DFT results

Crystal  Space group  Theory  Remark  Result
FePS3  C2/m  BLYP  it relaxed far from the starting structure  unit-cell volume 728.0 Å³; number of atoms in the cell 20
H2TaNbO6  R32  SevenNet-0 (machine-learned potential)  -  unit-cell volume (hexagonal axes) 547.3 Å³; number of atoms in the cell 60; volume per atom 9.122 Å³
InGa2N3  No. 146  SevenNet-0 (machine-learned potential)  -  unit-cell volume (hexagonal axes) 471.8 Å³; number of atoms in the cell 36
AlGa2  No. 225  MACE-MPA-0 (machine-learned potential)  -  unit-cell volume (12 atoms) 243.3 Å³
Na2Ga2GeS6  Fdd2  LAK  -  unit-cell volume 2116 Å³; number of atoms in the cell 88; volume per atom 24.05 Å³
MgIn2Te4  No. 121  r²SCAN+rVV10  -  unit-cell volume 490.8 Å³; number of formula units Z 2
KSb  No. 14  BEEF-vdW  -  unit-cell volume (16 atoms) 651.0 Å³
Ge8S3Se4Te  No. 123  r2SCAN meta-GGA  -  unit-cell volume 350.1 Å³; number of formula units Z 1
ThRuIn  No. 12  r2SCAN meta-GGA  -  unit-cell volume (Z = 4) 279.0 Å³; volume per atom 23.25 Å³
AlBP2  P3m1  GGA-PBEsol  -  unit-cell volume 63.03 Å³; number of formula units Z 1
rock-salt ThS  -  r2SCAN meta-GGA  -  unit-cell volume 187.5 Å³; number of atoms in the cell 8
RaAu2F12  No. 115  r²SCAN+rVV10  -  unit-cell volume 260.2 Å³; number of formula units Z 1